Simulation summary

According to DFT (r2SCAN), Ti3VS6 (R-3) has a hull distance of 0.0 meV atom⁻¹, a cohesion energy of 5.21 eV per atom, a total density of states (TDOS) at EF of 0.44 per eV per atom, a bare Sommerfeld coefficient of 10.4 mJ/(mol K²) and a ρ_calc of 3.61 g/cm³. When V0.3333TiS2 (alloy) is measured, the Sommerfeld coefficient is 50 mJ/(mol K²).
At the DFT (r2SCAN) level, solid Ni3Sb shows a (V_compound − V_elements)/V_elements of -20.6 %, an enthalpy of formation of -38.88 kJ/mol and an E_hull (compound itself excluded from the hull) of 10.4 kJ/mol.
According to PBEsol+DMFT, Ti6MnP2 (P-62m, No. 189) has a Sommerfeld constant of 41.058 mJ/(mol K²).
According to DFT (r2SCAN), Au5Sn2Ge2 (C2/m, No. 12) has a hull distance of 86 meV atom⁻¹, a cohesion energy of 3.46 eV per atom, a total density of states (TDOS) at EF of 0.32 per eV per atom, a bare Sommerfeld coefficient of 6.75 mJ/(mol K²), a ρ_calc of 11.54 g/cm³ and a spin-orbit-corrected formation energy per atom of 0.023 eV per atom.